DFT results

| Compound | Symmetry | Functional | Result |
|---|---|---|---|
| Mg4ZnCdS6 | C2/m, monoclinic | WC | unit cell volume (24 atoms) 428.7 Å³ |
| HfZrN2 | P4/mmm, tetragonal | PW91 | unit cell volume 47.67 Å³; number of formula units Z 1 |